{"formula": "Tb3AuO6", "sg": "P-1", "xc": "r²SCANh", "remark": "4f levels left out", "computed minimum direct band gap [eV]": 3.29, "computed SOC-corrected band gap [eV]": 3.20}
{"formula": "Bi3(TeO6)(BO3)", "sg": "P63", "case": "(10-10) facet, terminated by 2 O, with O beneath, from the bulk band edges", "xc": "r²SCAN", "surface ionization potential [eV]": 6.91}
{"formula": "Ba3AgF7", "sg": "Cmcm", "xc": "r²SCAN+SOC", "r2SCAN+SOC band gap [eV]": 3.32}
{"formula": "Li2Ag3NpS6", "sg": "C2/m", "xc": "r²SCAN", "DOS at the Fermi level (SOC included) [per eV per atom]": 0.39}
{"formula": "TiNiGe2", "sg": "P4/nmm", "xc": "r²SCAN", "DOS at EF [per eV per atom]": 0.63}
{"formula": "rhombohedral AgScO2 (01-12) covered by α-Ta (100)", "xc": "r²SCAN+rVV10", "remark": "this method failed a lab check: work of separation", "work of separation per unit area [J/m2]": 2.89}
{"formula": "TlInBrCl", "sg": "R3m", "xc": "r²SCAN+rVV10 shifted to the HSE06 gap", "ordinary refractive index at 589 nm": 2.44, "refractive index at 589 nm for light polarized along c": 2.63}
{"formula": "Im-3m Ta(110) on P-4m2 Ga2AsP(100) [zincblende (110)]", "xc": "r²SCAN+rVV10", "shortest interatomic distance across the interface [Å]": 2.51, "interface dipole potential [eV]": 0.46}
{"formula": "Li2PbCl4", "sg": "C2/m", "xc": "LAK", "hole effective mass (harmonic mean over directions) [m_0]": 1.460}
{"formula": "CdAlPSe", "sg": "R3m", "xc": "r²SCAN", "lowest ω_opt(Γ) (< 0 if imaginary) [1/cm]": 66.21, "average κL at 300 K [W/m·K]": 13.47, "phonon thermal conductivity κph in the plane normal to c at 300 K [W/m·K]": 14.57, "c-axis lattice thermal conductivity at 300 K [W/m·K]": 11.27, "isotopically pure lattice thermal conductivity κ_pure at 300 K, averaged over x, y and z [W/m·K]": 14.05}
{"formula": "Al2Si2O7", "sg": "C2/c", "case": "neutral O vacancy, O-rich", "xc": "HSE", "defect formation energy [eV]": 5.82}
{"formula": "PbTi3O7", "sg": "P21/m", "case": "electrons", "xc": "HSE06+SOC", "thermopower S with 1e+18 carriers/cm³ at 300 K [μV K⁻¹]": -706, "thermopower S with 1e+19 carriers/cm³ at 300 K [μV K⁻¹]": -507, "thermopower S with 1e+20 carriers/cm³ at 300 K [μV K⁻¹]": -310, "thermopower S with 1e+21 carriers/cm³ at 300 K [μV K⁻¹]": -120}
{"formula": "orthorhombic Na2S5 (011)/cubic ZnS (110)", "xc": "r²SCAN+rVV10 with HSE06 band edges", "valence band offset (Na2S5 relative to ZnS) [eV]": 0.90, "conduction band offset (Na2S5 relative to ZnS) [eV]": 0.28}
{"formula": "ScAlIrO6", "sg": "P-31c", "xc": "r²SCAN", "effective hole mass parallel to the ab plane [m_0]": 12, "c-axis hole effective mass [m_0]": 7.5}
{"formula": "Ca2FeNbO6", "sg": "P21/c", "xc": "r²SCAN", "site magnetic moment (max.) [μB]": 3.92, "magnetization [T]": 0.00, "E(lowest non-FM order) − E(FM) [meV per magnetic atom]": -30}
{"formula": "Sc3Mg2Zr3", "sg": "Immm", "xc": "r²SCAN", "remark": "metallic, and in good metals electrons carry most of the heat", "Pugh's ratio B/G": 1.80, "P-wave velocity VP [km s⁻¹]": 5.21, "sound velocity vT (shear mode) [km s⁻¹]": 2.95, "average sound speed v_avg [km s⁻¹]": 3.28, "characteristic Debye temperature Θ [K]": 340, "κph,min [W/m·K]": 0.75}
{"formula": "Ag2ZnFeO4", "sg": "P2/m", "xc": "r²SCAN+U", "logarithmic derivative of the magnetic moment with respect to volume": 0.18}
{"formula": "AsSF", "sg": "P21/m", "xc": "r²SCAN+rVV10", "band gap pressure coefficient [meV/GPa]": -195, "computed slope of Eg versus the natural logarithm of volume [eV]": 2.71, "computed direct-gap volume deformation potential aV [eV]": 2.06, "modulus of hydrostatic compression [GPa]": 13.9}
{"formula": "Sc6SnSb5", "sg": "C2/m", "xc": "r²SCAN+rVV10", "zz component of the Sn electric-field-gradient tensor in its principal axis system [×10²¹ V/m²]": 0.99, "EFG asymmetry parameter η at the Sn site": 0.08}
{"formula": "Au2B2S2TeSe", "sg": "C2", "xc": "MACE-MPA-0 (machine-learned potential)", "E_form [eV per atom]": 0.00}
{"formula": "lithium niobite (LiNbO2)", "xc": "GW (G₀W₀@HSE06)", "computed minimum direct energy gap [eV]": 2.711}
{"formula": "AgHgTeI", "sg": "R3m", "xc": "r²SCAN+rVV10", "closest Ag–Te contact distance [Å]": 2.73, "closest Hg–Te contact distance [Å]": 2.77, "closest Ag–I contact distance [Å]": 2.86}
{"formula": "CuC3NH4I", "sg": "P-1", "case": "substitutional Si impurity at the N site", "xc": "HSE", "(+1/0) level relative to the valence band maximum [eV]": 0.32, "(+1/0) level's depth below the conduction band minimum [eV]": 1.71, "(0/−1) level relative to the valence band maximum [eV]": 1.08, "(0/−1) level's depth below the conduction band minimum [eV]": 0.95}
{"formula": "ZnSiP", "sg": "C2/m", "case": "holes", "xc": "HSE06+SOC", "(PF/τ)_max (300 K) [×10¹⁰ W/(m K² s)]": 4.3, "(PF/τ)_max (600 K) [×10¹⁰ W/(m K² s)]": 14, "(PF/τ)_max (900 K) [×10¹⁰ W/(m K² s)]": 28}